DFT results

Calculations on SrHfTe3 in C2 with r²SCAN+rVV10 yield a Hf–Te nearest-neighbor distance of 2.89 angstrom and a Sr–Te nearest-neighbor distance of 3.21 angstrom.
Calculations on Na3Sc2TcO6 in C2/m with r2SCAN meta-GGA yield a Tc–O nearest-neighbor distance of 2.06 angstrom, a Sc–O nearest-neighbor distance of 2.10 angstrom and a Na–O nearest-neighbor distance of 2.38 angstrom.
Calculations on TiPtCu2 in P21/m with r2SCAN meta-GGA yield a Ti–Pt nearest-neighbor distance of 2.52 angstrom and a nearest-neighbour Cu–Cu distance of 2.58 angstrom.
Calculations on Mg5In4 in P63/mcm with r2SCAN meta-GGA yield a Mg–In nearest-neighbor distance of 2.91 angstrom, a nearest-neighbour In–In distance of 3.08 angstrom and a nearest-neighbour Mg–Mg distance of 3.08 angstrom.